HfO2 [Pca21], interstitial O / r2SCAN, against HSE06's band edges / defect's donor level, below the conduction-band bottom 5.31 eV / defect's acceptor level, above the valence-band top 2.20 eV / defect's deepest level, from the nearer band edge 2.20 eV
tetragonal MgBeSi2P4 [I-4, No. 82], point defect B_{Si} / r2SCAN, against HSE06's band edges / defect's donor level, below the conduction-band bottom 1.38 eV / defect's deepest level, from the nearer band edge 0.59 eV / defect's acceptor level, above the valence-band top 0.59 eV / defect's classical barrier to capture 0.66 eV / peak energy of the acceptor's emission 1.01 eV
monoclinic Cu2HgSiTe2Se2 [C2, No. 5], point defect C_{i} / r2SCAN+rVV10, against HSE06's band edges / defect's donor level, below the conduction-band bottom 0.80 eV / defect's deepest level, from the nearer band edge 0.03 eV
orthorhombic In2SnO5 [Pnma, No. 62], point defect Ag_{i} / a hydrogen-like model (on r2SCAN's band mass) (remark: a hydrogen-like estimate) / defect's donor level, below the conduction-band bottom 0.01 eV
orthorhombic Hg2CdTe2Se [Cmc21, No. 36], point defect Ga_{i} / a hydrogen-like model (on r2SCAN+rVV10's band mass) (remark: a hydrogen-like estimate) / defect's donor level, below the conduction-band bottom 0.00 eV
La3Sb5O12 [I-43m], Pb on Sb's site / r2SCAN, against HSE06's band edges / defect's donor level, below the conduction-band bottom 3.07 eV / defect's acceptor level, above the valence-band top 1.24 eV / defect's deepest level, from the nearer band edge 1.24 eV
orthorhombic Ag2CdGeS4 [Pna21, No. 33], point defect Ni_{Ge} / r2SCAN, against HSE06's band edges / defect's donor level, below the conduction-band bottom 1.58 eV / defect's acceptor level, above the valence-band top 0.88 eV / defect's deepest level, from the nearer band edge 0.88 eV
Mg3V2O8 [Cmce], Cr on V's site / r2SCAN, against HSE06's band edges / defect's donor level, below the conduction-band bottom 2.39 eV / defect's acceptor level, above the valence-band top 3.45 eV / defect's deepest level, from the nearer band edge 2.39 eV / peak of the defect's emission 1.53 eV / defect's classical barrier to capture 0.57 eV